{"formula": "monoclinic Na5BaTaP4 (sodium barium tantalum phosphide)", "sg": "Cc", "xc": "r2SCAN+rVV10", "formation energy [eV per atom]": -0.73}
{"formula": "Fe2Co2PtNi", "sg": "P-3m1", "case": "(11-20) surface, 8.1 Å film", "xc": "EAM (force field)", "surface energy [J/m²]": 2.14}
{"formula": "rhombohedral Rb3TlCe3Se8 (rubidium thallium cerium selenide)", "sg": "R-3m", "xc": "r2SCAN+rVV10", "magnetisation [T]": 0.040, "spin polarisation at Fermi level [%]": 95}
{"formula": "triclinic Mg2Zn5Al2O14H14Br4Cl2F4", "sg": "P1", "xc": "r2SCAN+rVV10 with independent particles and HSE06's gap", "spread of the onset of absorption between polarisations [eV]": 2.54, "electronic permittivity by independent particles": 3.10, "limiting solar efficiency of a film 500 nm thick [%]": 0.8}
{"formula": "Ti4TaFe", "sg": "C2/m", "xc": "r2SCAN meta-GGA", "sizes of spin moments (with spin-orbit coupling, Ti) [μB]": 0.19, "sizes of spin moments (with spin-orbit coupling, Fe) [μB]": 0.78, "net spin moment (with spin-orbit coupling) [μB per formula unit]": 0.50}
{"formula": "orthorhombic In4AlN3Sb2", "sg": "Imm2", "xc": "MACE-MPA-0 (machine-learned potential)", "remark": "without LO-TO splitting", "highest zone-center phonon frequency [cm⁻¹]": 551}
{"formula": "orthorhombic SrSn3Se4 (strontium tin selenide)", "sg": "Cmmm", "case": "119Sn Mössbauer resonance", "xc": "r2SCAN+rVV10", "mean isomer shift against CaSnO3 or SnO2 [mm/s]": 3.82}
{"formula": "double perovskite Ba2ScSbO6", "experiment": "Ba2ScSbO6 (tetragonal): static permittivity 24.3 (at 1 MHz)", "xc": "r2SCAN meta-GGA", "static dielectric constant": 20.2}
{"formula": "orthorhombic Ba4PdTi2O10 (barium palladium titanium oxide)", "sg": "Cmce", "case": "temp. 300 K", "xc": "r2SCAN meta-GGA", "median free path (heat carriers) [nm]": 11, "median speed (heat carriers) [km/s]": 2.4, "median lifetime (heat carriers) [ps]": 4.8}
{"formula": "Nb2MoAu", "sg": "Fm-3m", "xc": "r2SCAN-L", "volume [Å³ per atom]": 17.5}
{"formula": "tetragonal germanium(IV) selenide", "sg": "I-42d", "case": "+2.4% (001) biaxial strain", "xc": "TASK", "mean electron effective mass [electron masses]": 0.88}
{"formula": "cubic Ba4CrTa3O12 (barium chromium tantalum oxide)", "sg": "Im-3m", "xc": "r2SCAN+U", "mean Bader basin volume (Ba) [Å³]": 20.9, "mean Bader basin volume (Cr) [Å³]": 8.2, "mean Bader basin volume (Ta) [Å³]": 9.6, "mean Bader basin volume (O) [Å³]": 12.4}
{"formula": "ZrSiO4(110) [I4_1/amd]/ThOSe(001) [P4/nmm] interface", "xc": "r2SCAN+rVV10 with HSE06 band edges", "valence offset (film less substrate) [eV]": -3.18, "conduction offset (film less substrate) [eV]": 2.00}
{"formula": "orthorhombic In10RhS10 (indium rhodium sulfide)", "sg": "Pbam", "xc": "r2SCAN+rVV10", "magnetisation [T]": 0.022, "spin polarisation at Fermi level [%]": 39}
{"formula": "monoclinic RbFeSe2 (rubidium iron selenide)", "sg": "C2/c", "xc": "SevenNet-0 (machine-learned potential)", "formation energy [eV per atom]": -0.70}
{"formula": "orthorhombic intermetallic InGa14Al", "sg": "Amm2", "xc": "r2SCAN meta-GGA", "electrons per atom (filled shells, In 5s)": 1.1, "band centre from the Fermi level (filled shells, In 5s) [eV]": -4.93, "electrons per atom (filled shells, In 5p)": 1.8, "band centre from the Fermi level (filled shells, In 5p) [eV]": -4.56, "electrons per atom (filled shells, Ga 4s)": 1.2, "band centre from the Fermi level (filled shells, Ga 4s) [eV]": -5.17}